Formula, Space group, Case, Functional, Result
Pd4ZnCuAl2, Cmmm, -, r²SCAN, average bond length from Zn to its 12 closest atoms 2.709 angstrom
orthorhombic AsCu2K4Sb, "Amm2, no. 38", -, M06-HF, calculated largest eigenvalue gap in the neighborhood of the Fermi level 5.786 eV; calculated HOMO-LUMO gap 5.786 eV
cubic K2SiF6, Fm-3m, "(110) surface, ending in 2 F over K2SiF2, from the bulk band edges", HSE06, CBM depth below vacuum 0.35 eV
monoclinic BaGa2Mg2N4, "Cm, no. 8", -, r²SCAN, cv at 298 K 0.454 J/(g K)
monoclinic CuK2O12P4, "Cc, no. 9", -, r2SCAN+U, formation energy from the elements -2.33 eV atom⁻¹
tetragonal NiO6RuSr2, "I4/m, no. 87", -, r2SCAN+U, magnitude of e²qQ/h at the Ni site 3.74 MHz; highest Ni NQR frequency 1.87 MHz; electric field gradient Vzz at Ru -1.06 ×10²¹ V/m²; Ru-site field-gradient asymmetry parameter 0.00; magnitude of e²qQ/h at the Ru site 11.8 MHz; highest Ru NQR frequency 3.53 MHz
monoclinic C12H6O2Br4, "C2, no. 5", -, r2SCAN+rVV10 shifted to the HSE06 gap, refractive index extrapolated to infinite wavelength 1.90; high-frequency dielectric constant 3.62; real part of the complex refractive index at 589 nm 1.97; zero-frequency electronic birefringence Δn(0) 0.358; birefringence at a wavelength of 589 nm 0.417; V-number 18
monoclinic Ag2F6Hf, "P21/c, no. 14", -, r²SCAN, bulk modulus under hydrostatic loading 15.6 GPa